Simulation summary

We ran r2SCAN, quasi-harmonic to first order, at constant pressure on CaHF (F-43m) and found that its heat capacity at constant pressure at room temperature (r2SCAN) is 52.5 J/(mol K).